Calculated properties

[AM05] Co3Pt2 in P-3m1, +1.5% biaxial strain in the (0001) plane: density of states within about 0.2 eV of the Fermi level = 1.065 states/eV per atom, spin polarisation near the Fermi level = -39.84 %, largest spin moment on one atom = 1.839 μB
[rev-vdW-DF2] bcc caesium (remark: from a calculation that gave no moduli): elastic constant C11 = 2.4 GPa, elastic constant C12 = 2.1 GPa, elastic constant C13 = 2.1 GPa, elastic constant C33 = 2.4 GPa, elastic constant C44 = 1.5 GPa, elastic constant C66 = 1.5 GPa [observed: C11 = 2.47 GPa (bcc, single crystal, 78 K), C12 = 2.06 GPa (cubic, single crystal, 78 K), C44 = 1.48 GPa (bcc, single crystal, 78 K)]
[r2SCAN with HSE06 band edges] monoclinic silver(I) metaphosphate (AgPO3) in No. 14, Li_Ag, under the most favorable growth conditions for the defect: formation energy with Fermi level at valence band top (charge 0) = 0.52 eV
[PBEsol] orthorhombic ordered Zr0.5Ti0.5TaN2 in No. 25, (001) plane strained biaxially by +1%: volume = 11 Å³ per atom
[HSE06] β-Si3N4 in P63/m, interstitial Mn: transition level above valence band (+2/+1) = 2.84 eV, transition level below conduction band (+2/+1) = 2.93 eV, transition level above valence band (+1/0) = 4.63 eV, transition level below conduction band (+1/0) = 1.14 eV
[r2SCAN+rVV10] rhombohedral Sr3P2S8 in No. 167: shear modulus = 10.2 GPa, Young's modulus = 27.7 GPa, Poisson ratio = 0.35, density = 2.87 g/cm³, hydrostatic bulk modulus = 31.3 GPa, universal anisotropy index = 0.86
[r2SCAN+U] rhombohedral Zn2CoWO6 in No. 146: highest phonon frequency = 841 cm-1, highest longitudinal phonon frequency at gamma = 838 cm-1, mean phonon frequency = 340 cm-1, Debye temperature of the mean phonon frequency = 652 K, widest phonon gap = 69 cm-1, zero point energy = 63.2 meV/atom
[r2SCAN] rhombohedral Ra3ZnO4 in No. 167: shear modulus = 30 GPa, Young's modulus = 80 GPa
[HSE06 + spin-orbit coupling] Pb(OH)Cl in C2/m, holes: highest power factor over relaxation time (300 K) = 10 ×10¹⁰ W/(m K² s), highest power factor over relaxation time (600 K) = 20 ×10¹⁰ W/(m K² s), highest power factor over relaxation time (900 K) = 28 ×10¹⁰ W/(m K² s)
[r2SCAN] cubic CoCuAl in No. 216, Zn_Cu, sublattice concentration 1/8 (remark: doubtful): net spin moment of the cell = 12.78 μB
[HSE06] c-boron monoarsenide, As_B–As_B center: transition level above valence band (+3/+2) = 0.37 eV, transition level below conduction band (+3/+2) = 1.46 eV, transition level above valence band (+2/+1) = 0.72 eV, transition level below conduction band (+2/+1) = 1.11 eV, transition level above valence band (+1/0) = 1.00 eV, transition level below conduction band (+1/0) = 0.83 eV
[r2SCAN+U] triclinic SrAg2CoF8 in No. 1: computed band gap = 0.7 eV
[r2SCAN] UPd2P2 in P-3m1: energy of formation = -0.9 eV per atom
[HSE06] monoclinic KFe(SO4)F: computed band gap = 4.1 eV
[r2SCAN] tetragonal LaPt2Zn2 in No. 123: elastic constant (C11) = 174 GPa, elastic constant (C12) = 73.7 GPa, elastic constant (C13) = 94.6 GPa, elastic constant (C33) = 224 GPa, elastic constant (C44) = 35.1 GPa, elastic constant (C66) = 12.7 GPa
[PBEsol] rock salt yttrium monoantimonide in No. 225: net moment = 0.0 μB per atom
[r2SCAN+rVV10] trigonal KInPaCl6 in No. 163: electrons per atom (filled shells, Pa 5f) = 1.8, band centre from the valence band top (filled shells, Pa 5f) = -1.57 eV, electrons per atom (filled shells, Cl 3p) = 5.4, band centre from the valence band top (filled shells, Cl 3p) = -4.10 eV
[r2SCAN] FePd3Pt2 in P21/m: mean Bader charge (Fe) = 0.87 e, mean Bader charge (Pd) = -0.05 e, mean Bader charge (Pt) = -0.35 e
[r2SCAN] monoclinic Mn24Ni5 in No. 5: net moment = 0.0 μB per atom
[PET-MAD-S 1.6 (machine-learned potential)] orthorhombic TiSi2C3 in No. 25: lowest optical phonon at the zone centre (negative if imaginary) = 149.2 cm⁻¹, mean lattice thermal conductivity at 300 K = 126.9 W/(m K), mean lattice thermal conductivity at 300 K with a single isotope of each element = 142.0 W/(m K)
[r2SCAN] monoclinic Li2SeO4·H2O in No. 4: computed least direct gap slope with log volume = -1.96 eV, hydrostatic bulk modulus = 26.3 GPa
[HSE06] O substituting for As at the Al(001)/GaAs(001) interface, As-terminated, 1.56×10¹⁴ cm⁻² (remark: a nearly equal site gives another shift; an idealized interface; the same calculation in r2SCAN failed its lab check on Si and Ge): electron barrier = 0.40 eV, hole barrier = 0.95 eV
[HSE06+D3] monoclinic Ge3As2Sb in No. 12, (001) plane strained biaxially by +3%: longest distance from Ge to its first shell of neighbours = 2.655 Å
[r2SCAN with HSE06 band edges] MgSiP2 in Pna21, interstitial P (remark: further charges may be stable): transition level above valence band (0/-1) = 1.22 eV, transition level below conduction band (0/-1) = 1.33 eV
[r2SCAN] cubic HfVIrAl in No. 216: site moments (Hf) = 0.10 μB, site moments (V) = 2.42 μB, site moments (Ir) = 0.04 μB
[r2SCAN] tetragonal LiCuIn2Te4 in No. 82: computed Kane energy of the transition across the least direct gap = 7.86 eV
[HSE06] zircon-type hafnium(IV) silicate, La_Hf–Si_Hf center: binding energy (positive if they attract) (Fermi level at mid-gap) = 0.34 eV, binding energy (positive if they attract) (Fermi level at the conduction band's bottom) = -0.32 eV, binding energy (positive if they attract) (between neutral defects) = 0.89 eV
[r2SCAN] LaMgPd4Sb2 in R-3m (remark: metallic, and in good metals electrons carry most of the heat): bulk over shear modulus = 3.62, longitudinal sound speed = 3.96 km/s, transverse sound speed = 1.78 km/s, mean sound speed = 2.01 km/s, Debye temperature = 221 K, minimum lattice thermal conductivity = 0.57 W/(m K)
[HSE06 + spin-orbit coupling] cubic TiFeRhAl in No. 216, holes: highest power factor over relaxation time (300 K) = 9.2 ×10¹⁰ W/(m K² s), highest power factor over relaxation time (600 K) = 26 ×10¹⁰ W/(m K² s), highest power factor over relaxation time (900 K) = 54 ×10¹⁰ W/(m K² s)
[r2SCAN] orthorhombic LaIrIn4 in No. 63: energy of formation = -0.6 eV per atom
[r2SCAN shifted to the HSE06 gap] monoclinic Cs3RbV2O7 in No. 12: refractive index at long wavelengths = 1.78, electronic permittivity = 3.17, refractive index at 589 nm = 1.81, birefringence at long wavelengths = 0.087, birefringence at 589 nm = 0.092, Abbe number = 32
[r2SCAN+U shifted to the HSE06 gap] tetragonal Cr2ReO6 in No. 136: refractive index at 589 nm (across c) = 2.97, refractive index at 589 nm (along c) = 3.19